## NpI₂Cl₅ (space group No. 2)
r2SCAN+rVV10 shifted to the HSE06 gap results
calculated absorption onset relative to the band gap: 0.06 eV
direct contribution to the absorption coefficient at 589 nm: 6.7 per μm
η_max of an ideal 0.5 μm thick solar cell (direct transitions only): 24.8 %

## Li2SrMnCl8 (space group P-1)
r2SCAN+U+rVV10 shifted to the HSE06 gap results
calculated absorption onset relative to the band gap: 0.04 eV
energy at which direct absorption first reaches 10 per micrometre: 2.40 eV
direct contribution to the absorption coefficient at 589 nm: 5.9 per μm
η_max of an ideal 0.5 μm thick solar cell (direct transitions only): 26.6 %

## SrAgSF (space group No. 129)
r2SCAN shifted to the HSE06 gap results
calculated absorption onset relative to the band gap: 0.03 eV
energy at which direct absorption first reaches 10 per micrometre: 3.91 eV
direct contribution to the absorption coefficient at 589 nm: 0.00 per μm
η_max of an ideal 0.5 μm thick solar cell (direct transitions only): 14.9 %

## KNa₃Cu₂As₂ (space group No. 6)
r2SCAN shifted to the HSE06 gap results
calculated absorption onset relative to the band gap: 0.52 eV
energy at which direct absorption first reaches 10 per micrometre: 1.98 eV
η_max of an ideal 0.5 μm thick solar cell (direct transitions only): 17.7 %

## FrAsCl₆ (space group No. 15)
r2SCAN+rVV10 shifted to the HSE06 gap results
calculated absorption onset relative to the band gap: 0.24 eV
energy at which direct absorption first reaches 10 per micrometre: 3.02 eV
direct contribution to the absorption coefficient at 589 nm: 0.00 per μm
η_max of an ideal 0.5 μm thick solar cell (direct transitions only): 7.3 %

## BiGaSe₃ (space group No. 40)
r2SCAN shifted to the HSE06 gap with spin–orbit coupling results
calculated absorption onset relative to the band gap: 0.24 eV
energy at which direct absorption first reaches 10 per micrometre: 2.04 eV
direct contribution to the absorption coefficient at 589 nm: 14 per μm
η_max of an ideal 0.5 μm thick solar cell (direct transitions only): 24.1 %

## Li₂HgGeSe₄ (space group No. 121)
r2SCAN+rVV10 shifted to the HSE06 gap results
calculated absorption onset relative to the band gap: 0.05 eV
energy at which direct absorption first reaches 10 per micrometre: 2.79 eV
direct contribution to the absorption coefficient at 589 nm: 2.5 per μm
η_max of an ideal 0.5 μm thick solar cell (direct transitions only): 22.4 %

## Ba₂LaRuO₆ (space group No. 148)
r2SCAN shifted to the HSE06 gap results
calculated absorption onset relative to the band gap: 0.57 eV
energy at which direct absorption first reaches 10 per micrometre: 3.10 eV
direct contribution to the absorption coefficient at 589 nm: 0.00 per μm
η_max of an ideal 0.5 μm thick solar cell (direct transitions only): 4.6 %

## TlCuCoCl₅ (space group No. 1)
r2SCAN+U+rVV10 shifted to the HSE06 gap results
calculated absorption onset relative to the band gap: 0.06 eV
direct contribution to the absorption coefficient at 589 nm: 4.2 per μm
η_max of an ideal 0.5 μm thick solar cell (direct transitions only): 21.7 %

## CaAcBiTe (space group No. 160)
r2SCAN+rVV10 shifted to the HSE06 gap results
calculated absorption onset relative to the band gap: 0.65 eV
energy at which direct absorption first reaches 10 per micrometre: 1.70 eV
direct contribution to the absorption coefficient at 589 nm: 18 per μm
η_max of an ideal 0.5 μm thick solar cell (direct transitions only): 14.0 %

## CeCu₂Cl₆ (space group No. 146)
r2SCAN+rVV10 shifted to the HSE06 gap results
calculated absorption onset relative to the band gap: 0.10 eV
energy at which direct absorption first reaches 10 per micrometre: 1.90 eV
direct contribution to the absorption coefficient at 589 nm: 21 per μm
η_max of an ideal 0.5 μm thick solar cell (direct transitions only): 24.2 %

## α-RuP4 (space group P21/c)
r2SCAN shifted to the HSE06 gap results
calculated absorption onset relative to the band gap: 0.15 eV
energy at which direct absorption first reaches 10 per micrometre: 2.33 eV
direct contribution to the absorption coefficient at 589 nm: 6.0 per μm
η_max of an ideal 0.5 μm thick solar cell (direct transitions only): 26.0 %

## AlTiW₂O₈ (space group No. 2)
r2SCAN+U shifted to the HSE06 gap results
calculated absorption onset relative to the band gap: 0.26 eV
energy at which direct absorption first reaches 10 per micrometre: 1.86 eV
direct contribution to the absorption coefficient at 589 nm: 16 per μm
η_max of an ideal 0.5 μm thick solar cell (direct transitions only): 25.0 %

## BaSrAg₂P₂ (space group No. 164)
r2SCAN+rVV10 shifted to the HSE06 gap results
calculated absorption onset relative to the band gap: 0.39 eV
energy at which direct absorption first reaches 10 per micrometre: 2.11 eV
direct contribution to the absorption coefficient at 589 nm: 9.6 per μm
η_max of an ideal 0.5 μm thick solar cell (direct transitions only): 17.0 %

## RbBePuSe3 (space group P21/m)
r2SCAN+rVV10 shifted to the HSE06 gap results
calculated absorption onset relative to the band gap: 0.01 eV
energy at which direct absorption first reaches 10 per micrometre: 2.31 eV
direct contribution to the absorption coefficient at 589 nm: 0.00 per μm
η_max of an ideal 0.5 μm thick solar cell (direct transitions only): 19.0 %

## BaZn₃In₂O₇ (space group No. 186)
r2SCAN shifted to the HSE06 gap results
calculated absorption onset relative to the band gap: 0.06 eV
energy at which direct absorption first reaches 10 per micrometre: 3.79 eV
direct contribution to the absorption coefficient at 589 nm: 0.00 per μm
η_max of an ideal 0.5 μm thick solar cell (direct transitions only): 8.0 %

## RbURuO₆ (space group No. 74)
r2SCAN shifted to the HSE06 gap results
calculated absorption onset relative to the band gap: 0.39 eV
energy at which direct absorption first reaches 10 per micrometre: 2.50 eV
direct contribution to the absorption coefficient at 589 nm: 0.00 per μm
η_max of an ideal 0.5 μm thick solar cell (direct transitions only): 14.8 %

## Cs₂ZnPdCl₆ (space group No. 139)
r2SCAN+rVV10 shifted to the HSE06 gap results
calculated absorption onset relative to the band gap: 0.30 eV
energy at which direct absorption first reaches 10 per micrometre: 2.75 eV
direct contribution to the absorption coefficient at 589 nm: 0.00 per μm
η_max of an ideal 0.5 μm thick solar cell (direct transitions only): 6.7 %

## Mg₁₄MnCrO₁₆ (space group No. 47)
r2SCAN+U shifted to the HSE06 gap results
calculated absorption onset relative to the band gap: 0.59 eV
energy at which direct absorption first reaches 10 per micrometre: 2.96 eV
direct contribution to the absorption coefficient at 589 nm: 0.00 per μm
η_max of an ideal 0.5 μm thick solar cell (direct transitions only): 2.8 %

## CaPb2I6 (space group R-3m)
r2SCAN shifted to the HSE06 gap with spin–orbit coupling results
calculated absorption onset relative to the band gap: 0.04 eV
energy at which direct absorption first reaches 10 per micrometre: 2.76 eV
direct contribution to the absorption coefficient at 589 nm: 0.00 per μm
η_max of an ideal 0.5 μm thick solar cell (direct transitions only): 17.5 %

## Li₃PdF₆ (space group No. 148)
r2SCAN shifted to the HSE06 gap results
calculated absorption onset relative to the band gap: 0.02 eV
energy at which direct absorption first reaches 10 per micrometre: 2.22 eV
direct contribution to the absorption coefficient at 589 nm: 0.00 per μm
η_max of an ideal 0.5 μm thick solar cell (direct transitions only): 7.8 %

## RbUI₆ (space group No. 12)
r2SCAN+rVV10 shifted to the HSE06 gap results
calculated absorption onset relative to the band gap: 0.29 eV
energy at which direct absorption first reaches 10 per micrometre: 2.08 eV
direct contribution to the absorption coefficient at 589 nm: 11 per μm
η_max of an ideal 0.5 μm thick solar cell (direct transitions only): 23.0 %

## C14H10FN3O (space group P-1)
r2SCAN+rVV10 shifted to the HSE06 gap results
calculated absorption onset relative to the band gap: 0.03 eV
energy at which direct absorption first reaches 10 per micrometre: 2.53 eV
direct contribution to the absorption coefficient at 589 nm: 0.00 per μm
η_max of an ideal 0.5 μm thick solar cell (direct transitions only): 12.2 %

## AcTeBr (space group No. 62)
r2SCAN+rVV10 shifted to the HSE06 gap results
calculated absorption onset relative to the band gap: 0.83 eV
energy at which direct absorption first reaches 10 per micrometre: 3.54 eV
direct contribution to the absorption coefficient at 589 nm: 0.083 per μm
η_max of an ideal 0.5 μm thick solar cell (direct transitions only): 9.0 %

## RbUOsO₆ (space group No. 74)
r2SCAN shifted to the HSE06 gap results
calculated absorption onset relative to the band gap: 0.28 eV
energy at which direct absorption first reaches 10 per micrometre: 2.08 eV
η_max of an ideal 0.5 μm thick solar cell (direct transitions only): 22.2 %

## SrGeOsO₆ (space group No. 5)
r2SCAN shifted to the HSE06 gap results
calculated absorption onset relative to the band gap: 0.01 eV
energy at which direct absorption first reaches 10 per micrometre: 1.88 eV
direct contribution to the absorption coefficient at 589 nm: 0.79 per μm
η_max of an ideal 0.5 μm thick solar cell (direct transitions only): 24.8 %

## LiMn₂GeO₆ (space group No. 1)
r2SCAN+U shifted to the HSE06 gap results
calculated absorption onset relative to the band gap: 0.26 eV
energy at which direct absorption first reaches 10 per micrometre: 3.38 eV
direct contribution to the absorption coefficient at 589 nm: 0.00 per μm
η_max of an ideal 0.5 μm thick solar cell (direct transitions only): 14.5 %

## LiBi₂PdO₆ (space group No. 146)
r2SCAN shifted to the HSE06 gap results
calculated absorption onset relative to the band gap: 0.06 eV
energy at which direct absorption first reaches 10 per micrometre: 1.23 eV
direct contribution to the absorption coefficient at 589 nm: 0.056 per μm
η_max of an ideal 0.5 μm thick solar cell (direct transitions only): 25.9 %

## Ca₄As₂S (space group No. 122)
r2SCAN shifted to the HSE06 gap results
calculated absorption onset relative to the band gap: 0.13 eV
energy at which direct absorption first reaches 10 per micrometre: 2.79 eV
direct contribution to the absorption coefficient at 589 nm: 0.00 per μm
η_max of an ideal 0.5 μm thick solar cell (direct transitions only): 12.0 %

## Rb₃Ag(PO₄)₂ (space group No. 2)
r2SCAN shifted to the HSE06 gap results
calculated absorption onset relative to the band gap: 0.11 eV
energy at which direct absorption first reaches 10 per micrometre: 2.30 eV
direct contribution to the absorption coefficient at 589 nm: 0.00 per μm
η_max of an ideal 0.5 μm thick solar cell (direct transitions only): 15.3 %

## NaFeCl14 (space group P1)
r2SCAN+rVV10 shifted to the HSE06 gap results
calculated absorption onset relative to the band gap: 0.08 eV
energy at which direct absorption first reaches 10 per micrometre: 2.06 eV
direct contribution to the absorption coefficient at 589 nm: 12 per μm
η_max of an ideal 0.5 μm thick solar cell (direct transitions only): 27.7 %

## SmDy₂ErN₄ (space group No. 10)
r2SCAN shifted to the HSE06 gap results
remark: 4f levels left out
calculated absorption onset relative to the band gap: 0.21 eV
energy at which direct absorption first reaches 10 per micrometre: 1.23 eV
direct contribution to the absorption coefficient at 589 nm: 22 per μm
η_max of an ideal 0.5 μm thick solar cell (direct transitions only): 23.3 %